Calculated properties

Formula  Symmetry  Case  Method  Remark  ε(0)
BiGaO₃  Pmc2₁, orthorhombic  -  r2SCAN  -  49.6
bixbyite In2O3  Ia-3  -1.5% biaxial strain in the (111) plane  r2SCAN  -  10.3
RbLaPbF₆  P3, trigonal  in the unit cell of CsLaPbF₆  r2SCAN  -  19.6
CsRbTeF₆  P3, trigonal  (0001)-plane biaxial strain: +1%  PBEsol  -  9.8
Ra₃Sr₂CaSe₃Te₃  Cm, monoclinic  -  PBEsol  -  13.1
Sc₂TiO₅  Cmc2₁, orthorhombic  -  r2SCAN  -  18.7
ErBi₂O₄I  P4/mmm, tetragonal  -  r2SCAN  -  24.3
Al₃GaS₃Se₃  R3, rhombohedral  -  PBEsol  doubtful  19.4
BeZn₃Te₄  P4̄3m, cubic  -  r2SCAN  -  10.0
RbLi₂AsBr₆  R3̄, rhombohedral  -  PBEsol  -  10.0
rhombohedral LaCuO₃  -  -  PBEsol+U  -  48.6
YLuTaAsO8  I-4m2  -  PBEsol  -  11.4
CsFeF₃  C2/c, monoclinic  -  r2SCAN+U and HSE06  -  6.7
CsLi2BiBr6  R-3  -1% biaxial strain in the (10-10) plane  PBEsol  -  8.7
MnSiON  Pca2₁, orthorhombic  -  r2SCAN+U and HSE06  -  10.9
BaCaO₂  P6₃/mmc, hexagonal  -  PBEsol  -  19.9